{"compound": "Ta₀.₂₈₅₇O₀.₇₁₄₃ glass", "system": "Yb_Ta, averaged over sites", "method": "HSE06", "remark": "this method missed its lab check; a learned potential made the glass; only 2 of 6 sites gave a value", "-2 → -3 charge transition level above the valence band top, atoms fixed in the relaxed structure of charge state -2 [eV]": 5.78, "vertical transition level (-2 → -3), depth below the conduction band minimum [eV]": -0.92}
{"compound": "MnNi₆Ge", "space_group": "No. 123", "method": "r2SCAN", "magnetization [T]": 0.85, "Fermi-level spin polarization [%]": -32}
{"compound": "T′-Pr2CuO4", "space_group": "I4/mmm", "method": "r2SCAN", "one-dimensional rms displacement of Pr atoms at 298 K [angstrom]": 0.068, "one-dimensional rms displacement of Cu atoms at 298 K [angstrom]": 0.069, "one-dimensional rms displacement of O atoms at 298 K [angstrom]": 0.083}
{"compound": "omega-phase Ti", "method": "r2SCAN", "vib. free energy (50 K) [meV/atom]": 36, "vib. free energy (100 K) [meV/atom]": 33, "vib. free energy (200 K) [meV/atom]": 19, "vib. free energy (298 K) [meV/atom]": -6, "vib. free energy (600 K) [meV/atom]": -125, "vib. free energy (1000 K) [meV/atom]": -343}